| formula | symmetry | functional | remark | mixing energy relative to Sc2ZrPt3 and Sc2ZrPd3 in the Immm structure [meV atom⁻¹] |
|---|---|---|---|---|
| Sc4Zr2Pd5Pt | C2/m, monoclinic | WC | doubtful: it includes the strain energy of another functional's geometry | 1.432 |